Calculations on the (10-11) RuRh₂Ba₃O₉ surface (R3m, no. 160) (terminated by BaO over Ba, O, 2 O and Rh and, on the other side, terminated by Ba over O, 2 O and Ru) with r2SCAN yield a mean specific surface energy of 0.85 J/m2 and a tensile surface stress averaged over both faces and all in-plane directions of 0.5 N/m.